formula	space group	theory	result
Na3Mn2BiO6	C2, #5	DFT-PBEsol	cell volume V (24 atoms) 292.6 Å³
Hf5AlC2	P-6m2, #187	DFT (r2SCAN)	cell volume V (Z = 1) 137.6 Å³
beta-carborundum	-	DFT-PBE	cell volume V (Z = 4) 83.46 Å³
CsRbPbCd2Se4	Cm, #8	DFT (r2SCAN)	cell volume V 587.6 Å³; number of atoms in the cell 18
Nd2MgTiO6 (neodymium magnesium titanate)	P2_1/c, #14	DFT (r2SCAN)	cell volume V (20 atoms) 238.6 Å³
Nb2TcOs	Fm-3m, #225	DFT (r2SCAN)	cell volume V (16 atoms) 255.7 Å³; volume per atom 15.98 Å³
HgCd4O5	I4/m, #87	DFT (r2SCAN)	cell volume V 266.0 Å³; number of formula units Z 2
Ti4HgGaN2	P-6m2, #187	DFT (r2SCAN)	cell volume V (8 atoms) 108.1 Å³
Pd12In3Ga	P4/mmm, #123	DFT (r2SCAN)	cell volume V 250.6 Å³; number of formula units Z 1; volume per atom 15.66 Å³
Pb4S2SeTe	C2/m, #12	DFT (LDA)	cell volume V 444.2 Å³; number of formula units Z 2
ZnBiSb	P1, #1	r2SCAN+rVV10	cell volume V (6 atoms) 164.0 Å³
In3AlGaSb5	Cm	MACE-MPA-0 (machine-learned potential)	cell volume V (20 atoms) 668.4 Å³
Pb4Se3Te	Cmmm	DFT-PBEsol	cell volume V (16 atoms) 474.5 Å³
Rb3Ac3PuO8	R-3m, #166	r2SCAN+U	cell volume V (hexagonal axes, Z = 3) 986.9 Å³; volume per atom 21.93 Å³
TaNbP2	P-6, #174	PET-MAD-S 1.6 (machine-learned potential)	cell volume V 217.9 Å³; number of formula units Z 3
wolframite-type manganese(II) molybdate	-	r2SCAN+U	cell volume V (12 atoms) 137.3 Å³
double perovskite LiLa2NbO6	-	DFT (r2SCAN)	cell volume V 258.0 Å³; number of atoms in the cell 20
V6RuCo	Pm-3, #200	HISS	cell volume V (8 atoms) 99.82 Å³
PbCdSn2Te4	C2/m, #12	PET-OMat-S (machine-learned potential)	cell volume V 520.3 Å³; number of atoms in the cell 16
Ge2SiS6	P42/m	r2SCAN+rVV10	cell volume V (Z = 2) 416.9 Å³; volume per atom 23.16 Å³
CsHIF7	P-1	DFT-PBEsol	cell volume V 341.8 Å³; number of formula units Z 2
In5Sb3	I4/mmm	DFT-PBE	cell volume V (16 atoms) 445.3 Å³
Rb3VF6	P-1, #2	r2SCAN+U	cell volume V 185.2 Å³; number of atoms in the cell 10
In3Al3Sb2P2As2	Cm, #8	DFT-PBE	cell volume V (24 atoms) 657.3 Å³